Computed values

r²SCAN+rVV10 predicts that C4H4N2OS (P21/c) has a ΔE_hull of 133 meV atom⁻¹, an energy of cohesion of 4.89 eV atom⁻¹ and a ρ of 1.68 g/cc. DFT (r2SCAN) gives cadmium gallate spinel a ρ of 6.57 g/cc, a formation energy ΔE_cp relative to the most competing phases of -12 meV atom⁻¹ and an energy of cohesion of 4.45 eV atom⁻¹. Experiment gives it a density of 6.62 g/cm³ (spinel, X-ray density). DFT (r2SCAN) predicts that Ru3Mn8Ta (P3m1) has a net spin moment of 0.00 μB/atom. DFT (r2SCAN) gives AgCs2P2O7 (Cc) a DOS effective mass m_d* of the conduction band of 6.9 mₑ, an effective density of states in the conduction band at 300 K of 4.6e+20 cm⁻³, a spacing of the two lowest conduction bands in the spin channel of the CBM of 0.00 eV, an effective mass of a hole (m*_h) of 7.8 mₑ, a hole DOS effective mass of 6.0 mₑ and a N_v at 300 K of 3.7e+20 cm⁻³.